DFT results

At the Meep, on r2SCAN level, Pr₂InN in Cmcm shows a wire-grid extinction ratio at 193 nm of 13.9 dB and a wire-grid transmittance at 193 nm of 25 %.

According to Meep, on r2SCAN with the gap of HSE06, NaI₃O₈ in P4̄ (gap: HSE06, wavelength: 193, period: 100, width: 30, height: 220) has a wire-grid extinction ratio at 193 nm of 55.4 dB and a wire-grid transmittance at 193 nm of 15 %.